Simulation summary

formula; space group; theory; conventional cell volume (Z = 2) [Å³]
Mg6Ti2NbPb3; C2/m, #12; MS-B86bl; 498.9